Compound & Space group & Functional & Result \\
\hline
InAl3P4 & P-43m & GFN1-xTB (tight binding) & volume of the conventional unit cell 181.1 Å³; number of formula units Z 1 \\
LaNi2Zn9 & I4_1/amd & r²SCAN & volume of the conventional unit cell (Z = 4) 720.5 Å³ \\